DFT results

compound	symmetry	case	method	remark	result
sodium titanium phosphate	R3̄c, rhombohedral	hole carriers	HSE06+SOC	-	Seebeck coefficient at 600 K (doping 1e+18 per cm³) 672 μV/K; Seebeck coefficient at 600 K (doping 1e+19 per cm³) 474 μV/K; Seebeck coefficient at 600 K (doping 1e+20 per cm³) 278 μV/K; Seebeck coefficient at 600 K (doping 1e+21 per cm³) 96 μV/K
Sc₂Zr₃C₄	C2/m, monoclinic	-	r2SCAN	-	bulk modulus 157 GPa
HZO	Pc, monoclinic	complex of gallium replacing hafnium and magnesium replacing hafnium, an ordered alloy	PBE0	the host may rearrange around Ga_Hf–Mg_Hf(0); the host may rearrange around Ga_Hf–Mg_Hf(-1)	transition level above valence band (0/-1) 1.64 eV
MgCrSi	P4/nmm, tetragonal	double counting: fixed, bands: r2scan, kelvin: 600	r²SCAN+DMFT at 600 K with a fixed double counting, paramagnetic	-	paramagnet's gap by DMFT 0.0 eV; paramagnet's largest lasting local moment along one axis by DMFT 1.17 μB; largest instantaneous local moment along one axis by DMFT 2.28 μB
MgRuSbO6	P42nm	-	r2SCAN	-	mean Bader basin volume (Mg) 4.5 Å³; mean Bader basin volume (Ru) 9.8 Å³; mean Bader basin volume (Sb) 9.0 Å³; mean Bader basin volume (O) 12.6 Å³
HgGeS	P3m1	-	r²SCAN and r²SCAN+rVV10	-	highest polar longitudinal frequency 386 cm-1
BiThTe	P4/nmm, tetragonal	-	HSE06	-	calculated band gap 0.00 eV
SrPd3Al2	P6/mmm	(10-11) surface, ending in Al over Pd and, on the other side, ending in SrPd2 over Al	r2SCAN	-	mean surface energy 1.37 J/m²; mean tensile surface stress averaged over directions 0.8 N/m